formula, symmetry, method, result
Sc6Sn2N, P-3m1, MACE-MPA-0 (machine-learned potential), unit-cell volume 182.7 Å³; number of formula units Z 1
K3Fe2ZnF9, No. 123, PBE+U, unit-cell volume (15 atoms) 217.8 Å³
alpha-GeSe, Pnma, GGA-PBE, unit-cell volume (8 atoms) 197.0 Å³
BaSc4In5, P4/mmm, r2SCAN meta-GGA, unit-cell volume 249.4 Å³; number of atoms in the cell 10